DFT (PBEsol) run on Ta8SiC3 (P-3m1) finished: volume of the conventional unit cell = 174.8 Å³, number of formula units Z = 1
r2SCAN meta-GGA run on BaZnGa2Si (Imm2) finished: cell volume = 214.0 Å³, number of formula units Z = 2
r2SCAN+rVV10 run on ZrSn2PtS8 (P3m1) finished: unit cell volume = 262.1 Å³, number of formula units Z = 1
r2SCAN+rVV10 run on Ca2RhIn (Cm) finished: unit-cell volume = 210.4 Å³, number of formula units Z = 2